HfTi₂Cr₂N₅ [#160] was studied in SevenNet-0 (machine-learned potential), where its conventional cell volume (hexagonal axes) equals 296.0 Å³, its number of atoms in the cell equals 30 and its volume per atom equals 9.868 Å³.
Na₅Lu₆AuS₁₂ [#5] was studied in r2SCAN, where its unit cell volume (48 atoms) equals 1063 Å³.
HfSeS [#62] was studied in PBE, where its volume of the unit cell (12 atoms) equals 340.8 Å³.
GaAl₂BN₄ [#25] was studied in MACE-MPA-0 (machine-learned potential), where its cell volume equals 76.65 Å³ and its number of atoms in the cell equals 8.
AuPS₄ [#2] was studied in rev-vdW-DF2, where its volume of the unit cell equals 305.3 Å³ and its number of formula units Z equals 2.
Within LDA, titanium [#229] is found to have a unit cell volume of 31.66 Å³ and a number of atoms in the cell of 2.
Within HSE06, BeCuGaSe₃ [#9] is found to have a volume of the conventional unit cell of 487.3 Å³ and a number of formula units Z of 4.
titanium(III) fluoride [#15] was studied in r2SCAN+U+rVV10, where its cell volume V equals 205.8 Å³, its number of atoms in the cell equals 16 and its volume per atom equals 12.86 Å³.
BiAsTe₃ [#12] was studied in rVV10, where its unit cell volume equals 664.9 Å³ and its number of formula units Z equals 4.
Within r2SCAN, Ti2VZn [P42/mmc] is found to have a unit-cell volume of 123.2 Å³ and a number of atoms in the cell of 8.
Within r2SCAN, Cu3SbSe4 [I-42m] is found to have a cell volume V (Z = 2) of 362.1 Å³.
WRh [#123] was studied in PBEsol, where its unit cell volume equals 29.01 Å³ and its number of formula units Z equals 1.
Within r2SCAN, ordered GaSe₀.₂₅S₀.₇₅ [#194] is found to have a unit cell volume (32 atoms) of 756.8 Å³ and a volume per atom of 23.65 Å³.
Within mBEEF, AuAsO₄ [#82] is found to have a volume of the unit cell (Z = 2) of 168.4 Å³.
tetraphosphorus hexaoxide [#63] was studied in r2SCAN+D4, where its volume of the unit cell equals 658.4 Å³ and its number of atoms in the cell equals 40.
CuAgGeS2Te [Cm] was studied in PET-MAD-S 1.6 (machine-learned potential), where its unit cell volume (12 atoms) equals 275.9 Å³ and its volume per atom equals 22.99 Å³.